α-BeCl2, conduction-band electrons by HSE06 + SOC -> maximum S²σ/τ at 300 K for abs(S) ≥ 100 μV/K 3.5 ×10¹⁰ W/(m K² s), maximum S²σ/τ at 600 K for abs(S) ≥ 100 μV/K 22 ×10¹⁰ W/(m K² s)
Ag2CdSiTeSe3 (space group Cm), electrons by HSE06 + SOC -> maximum S²σ/τ at 900 K for abs(S) ≥ 100 μV/K 7.3 ×10¹⁰ W/(m K² s)
hexagonal perovskite Ba5Ta4O15, conduction-band electrons by r2SCAN + SOC -> maximum S²σ/τ at 300 K for abs(S) ≥ 100 μV/K 4.3 ×10¹⁰ W/(m K² s)
Er2 O2 S1 (space group P-3m1), conduction-band electrons by hybrid DFT (HSE06) -> maximum power factor divided by relaxation time at 300 K 8.5 ×10¹⁰ W/(m K² s), maximum power factor divided by relaxation time at 600 K 25 ×10¹⁰ W/(m K² s), maximum power factor divided by relaxation time at 900 K 46 ×10¹⁰ W/(m K² s)
chalcopyrite ZnSnP2, conduction-band electrons by HSE06 + SOC -> maximum power factor divided by relaxation time at 300 K 24 ×10¹⁰ W/(m K² s), maximum power factor divided by relaxation time at 600 K 76 ×10¹⁰ W/(m K² s), maximum power factor divided by relaxation time at 900 K 130 ×10¹⁰ W/(m K² s)
Cu1 Sb1 Sr1 (space group P63/mmc), holes by HSE06 + SOC -> maximum power factor divided by relaxation time at 300 K 2.3 ×10¹⁰ W/(m K² s), maximum power factor divided by relaxation time at 600 K 8.3 ×10¹⁰ W/(m K² s), maximum power factor divided by relaxation time at 900 K 17 ×10¹⁰ W/(m K² s)
CdIn2SiAs4 (space group I-42m), electrons by r2SCAN + SOC (remark: The undoped crystal's own electrons and holes change the coefficient by 10 μV/K or more up to 10¹⁸ per cm³ at 900 K, and the second set's often at heavier doping and lower temperature too. Those values hang on the gap, and on giving electrons and holes the same relaxation time. r2SCAN usually makes a gap too narrow. HSE06 gives these bands a gap of 0.94 eV) -> maximum S²σ/τ at 900 K for abs(S) ≥ 100 μV/K 4.3 ×10¹⁰ W/(m K² s)
Ag1 La5 S8 (space group I-4), holes by HSE06 + SOC -> maximum power factor divided by relaxation time at 300 K 12 ×10¹⁰ W/(m K² s), maximum power factor divided by relaxation time at 600 K 21 ×10¹⁰ W/(m K² s), maximum power factor divided by relaxation time at 900 K 23 ×10¹⁰ W/(m K² s)
Ni1 Ru1 Sn2 Ta2 (space group I-42d), holes by r2SCAN + SOC (remark: The undoped crystal's own electrons and holes change the coefficient by 10 μV/K or more up to 10¹⁹ per cm³ at 600 K and up to 10²⁰ at 900 K, and the second set's often at heavier doping and lower temperature too. Those values, of which some even have their sign reversed, hang on the gap, and on giving electrons and holes the same relaxation time. HSE06 gives these bands a gap of 0.64 eV) -> maximum power factor divided by relaxation time at 300 K 13 ×10¹⁰ W/(m K² s), maximum power factor divided by relaxation time at 600 K 30 ×10¹⁰ W/(m K² s), maximum power factor divided by relaxation time at 900 K 44 ×10¹⁰ W/(m K² s)
Cu2CdSiSe3S (space group Cm), holes by r2SCAN + SOC (remark: The undoped crystal's own electrons and holes change the coefficient by 10 μV/K or more up to 10¹⁸ per cm³ at 900 K, and the second set's often at heavier doping and lower temperature too. Those values hang on the gap, and on giving electrons and holes the same relaxation time. r2SCAN usually makes a gap too narrow. HSE06 gives these bands a gap of 1.64 eV) -> maximum power factor divided by relaxation time at 300 K 21 ×10¹⁰ W/(m K² s), maximum power factor divided by relaxation time at 600 K 58 ×10¹⁰ W/(m K² s), maximum power factor divided by relaxation time at 900 K 81 ×10¹⁰ W/(m K² s)
Ca2 O8 Sn3 (space group C2/m), conduction-band electrons by r2SCAN + SOC -> maximum power factor divided by relaxation time at 300 K 2.6 ×10¹⁰ W/(m K² s), maximum power factor divided by relaxation time at 600 K 7.1 ×10¹⁰ W/(m K² s), maximum power factor divided by relaxation time at 900 K 13 ×10¹⁰ W/(m K² s)
Cs3 I1 O5 (space group Cmcm), holes by HSE06 + SOC (remark: The holes are so heavy that they may hop rather than move in bands, which the calculation assumes) -> maximum power factor divided by relaxation time at 300 K 4.4 ×10¹⁰ W/(m K² s), maximum power factor divided by relaxation time at 600 K 3.9 ×10¹⁰ W/(m K² s), maximum power factor divided by relaxation time at 900 K 3.4 ×10¹⁰ W/(m K² s)